As2Te3 (#165) | r2SCAN+rVV10 | density 6.02 g cm⁻³ | decomposition energy (negative if stable) 26 meV atom⁻¹ | cohesive energy of the solid 2.71 eV per atom [lab value: As2Te3 (C2/m): cohesive energy 2.64 eV per atom (heats of formation); As2Te3 (monoclinic, C2/m): density 6.25 g/cm³]
HfSiLuOx glass (Hf:Si:Lu = 58:32:10) | r2SCAN+rVV10 (remark: a learned potential made the glass) | density 6.931 g cm⁻³ | Young's modulus (Y) 103.782 GPa | cation coordination number (mean) 5.505 | mean bond distance 2.005 Å | ΔE_form -3.455 eV per atom
TlSe-type InGaTe2 (I4/mcm) | r2SCAN meta-GGA | density 5.91 g cm⁻³
Pd8W (#139) | r2SCAN meta-GGA | density 12.79 g cm⁻³ | nearest-neighbor distance averaged over all atoms 2.695 Å | unit-cell edge length a 8.274 Å | lattice parameter c 3.926 Å | Pd–neighbour distance averaged over the 12 closest atoms 2.770 Å